When tetragonal FeCoB2 [I-4m2] is calculated with r²SCAN, quasi-harmonic to first order, the direction-averaged linear expansion coefficient αL(300 K) computed with the r2SCAN functional is 7.5 ppm/°C, the r²SCAN mean coefficient of linear thermal expansion (CLTE) between 300 and 1000 K is 9.3 ppm/°C, the mode-averaged Grüneisen parameter at 300 K calculated with the r²SCAN functional is 1.58 and the r2SCAN thermal pressure coefficient at 300 K is 6.00 MPa/K.